Simulation summary

| Crystal | Space group | Functional | Result |
|---|---|---|---|
| HfCuGe2 | P4/nmm | PBEsol+SOC | ρ (I ∥ a) at 300 K 18 μΩ cm; electrical resistivity along the c axis at 300 K 33 μΩ cm |
| LuV6Sn6 | P6/mmm | PBEsol+SOC | ρ (I ∥ a) at 300 K 68 μΩ cm; electrical resistivity along the c axis at 300 K 160 μΩ cm |
| ErNi4As2 | P4_2/mnm | r2SCAN | ρ (I ∥ a) at 300 K 55 μΩ cm; electrical resistivity along the c axis at 300 K 24 μΩ cm |
| SrHg2In2 | I4/mmm | PBEsol+SOC | ρ (I ∥ a) at 300 K 16 μΩ cm; electrical resistivity along the c axis at 300 K 39 μΩ cm |
| Ti2InN | P63/mmc | r2SCAN | ρ (I ∥ a) at 300 K 33 μΩ cm; electrical resistivity along the c axis at 300 K 36 μΩ cm |
| MnFeB2 | Amm2 | PBEsol | ρ (I ∥ a) at 300 K 15 μΩ cm; ρ_b(300 K) 28 μΩ cm; electrical resistivity along the c axis at 300 K 28 μΩ cm |
| TiTaN | P3m1 | r2SCAN | ρ (I ∥ a) at 300 K 23 μΩ cm; electrical resistivity along the c axis at 300 K 15 μΩ cm |
| SrRh2P2 | I4/mmm | r2SCAN | ρ (I ∥ a) at 300 K 34 μΩ cm; electrical resistivity along the c axis at 300 K 45 μΩ cm |
| ScAl3 | P6_3/mmc | r2SCAN | ρ (I ∥ a) at 300 K 13 μΩ cm; electrical resistivity along the c axis at 300 K 8.6 μΩ cm |
| TaW | Imma | r2SCAN | ρ (I ∥ a) at 300 K 7.0 μΩ cm; ρ_b(300 K) 7.8 μΩ cm; electrical resistivity along the c axis at 300 K 11 μΩ cm |
| D022 VNi3 | - | r2SCAN | ρ (I ∥ a) at 300 K 14 μΩ cm; electrical resistivity along the c axis at 300 K 13 μΩ cm |
| Ti4MoIr3 | I4/mmm | r2SCAN | ρ (I ∥ a) at 300 K 28 μΩ cm; electrical resistivity along the c axis at 300 K 50 μΩ cm |